Simulation summary

DFT-r2SCAN run on orthorhombic Ca3Au2Zn3 (Cmcm) finished: Au 5d orbital occupancy per atom = 9.8, DOS-weighted average of E − EF over occupied Au 5d states = -4.90 eV, Zn 3d orbital occupancy per atom = 10, DOS-weighted average of E − EF over occupied Zn 3d states = -7.46 eV
DFT-r2SCAN run on orthorhombic Sc3RhIn2AlGe2 (Amm2) finished: avg. Bader vol. (Sc) = 12.1 Å^3, avg. Bader vol. (Rh) = 26.4 Å^3, avg. Bader vol. (In) = 21.5 Å^3, avg. Bader vol. (Al) = 8.9 Å^3, avg. Bader vol. (Ge) = 27.9 Å^3
DFT (LDA) run on Hg2SnBi5 (Cm) (remark: doubtful: it relaxed to a cell whose proportions differ from the given one's by over 8%) finished: formation energy from the elements = 0.0 eV/atom
r2SCAN + SOC run on rhombohedral Hf3FeCo8 (R3m) finished: magnetocrystalline anisotropy energy per unit volume = 0.75 MJ/m³, magnetocrystalline anisotropy (MCA) = 0.082 meV per magnetic atom, magnetic anisotropy field HK = 2.0 T, magnetic hardness parameter κ = 1.01, upper limit of the energy product = 183 kJ/m³, magnetic polarization J (spin only) = 0.96 T
r2SCAN + SOC run on trigonal TlPt2Se3 (P-3m1), positive charge carriers (holes) (remark: The undoped crystal's own electrons and holes change the coefficient by 10 μV/K or more up to 10¹⁸ per cm³ at 600 K and up to 10¹⁹ at 900 K, and the second set's often at heavier doping and lower temperature too. Those values hang on the gap, and on giving electrons and holes the same relaxation time. r2SCAN usually makes a gap too narrow. HSE06 gives these bands a gap of 0.92 eV) finished: thermoelectric power at room temperature and a carrier density of 1e+18 cm⁻³ = 495 μV/K, thermoelectric power at room temperature and a carrier density of 1e+19 cm⁻³ = 305 μV/K, thermoelectric power at room temperature and a carrier density of 1e+20 cm⁻³ = 146 μV/K, thermoelectric power at room temperature and a carrier density of 1e+21 cm⁻³ = 52 μV/K
PET-OMat-S (machine-learned potential) run on trigonal Pd4Ag5Sn3 (P3m1), substitutional As impurity at the Sn site (AsSn) (next to 6 Ag and 6 Sn), on 1 of 12 sublattice sites finished: substitutional energy = 0.2 eV
DFT-r2SCAN run on monoclinic ScHf2ZrAs4 (P2/m) finished: real part of the dielectric function at 633 nm = 3.4, imaginary part of the dielectric function at 633 nm = 9.1
PET-OMat-S (machine-learned potential) run on rhombohedral GeSi6C (R3m), uniaxial strain ε = +1.6% along [1-100] (remark: without LO-TO splitting) finished: maximum zone-center phonon frequency (no LO-TO splitting) = 729 1/cm
DFT-r2SCAN run on ScNi2Rh (P4/mmm) finished: avg. Bader vol. (Sc) = 9.2 Å^3, avg. Bader vol. (Ni) = 13.2 Å^3, avg. Bader vol. (Rh) = 17.6 Å^3
DFT-r2SCAN run on orthorhombic Mn3NiAs2 (Pmc21) finished: largest magnetic moment from the spin density integrated over an atomic sphere = 3.95 μB, relative energy of the lowest-lying non-altermagnetic spin structure (lowest altermagnet taken as zero) = -36 meV per magnetic atom
DFT (LDA) run on CaYSe2 (Fd-3m) finished: D(E) averaged from about 0.4 eV below to about 0.4 eV above EF = 0.370 states/eV per atom
r2SCAN+U and HSE06 run on monoclinic Co3Fe(PO4)4 (Pm) finished: optical dielectric constant = 4.03, ionic part of the relative permittivity = 8.61, refractive index (RI) = 2.01, birefringence Δn = 0.287, below-gap reflectance = 0.112, electronic part of the polarisability (αel) = 32.4 Å³ per formula unit
DFT-r2SCAN run on rhombohedral Ti2MoCo6Ni3 (R3m) finished: saturation magnetization = 0.33 T, spin polarization at the Fermi level = -38 %
r2SCAN+rVV10 run on triclinic MgAl2Te3Se (P1) finished: elastic constant C45 = -0.4 GPa, elastic constant C46 = -0.1 GPa, elastic constant C56 = 0.8 GPa
r2SCAN+rVV10 run on BeTe(110) [F-43m]/AlGaAs2(100) [P-4m2] [zincblende (110)] interface finished: interfacial work of separation = 1.54 J/m2, minimum atom–atom distance between film and substrate = 2.22 Å, dipole-induced potential shift at the interface = -0.0924 eV
r2SCAN+rVV10 with HSE06 band edges run on Li2In2SiSe6 (Cc), Sm on In's site, site 4a at 0.34 0.07 0.01 finished: number of unpaired non-4f electrons (q = +1) = 1, number of unpaired non-4f electrons (q = 0) = 0.00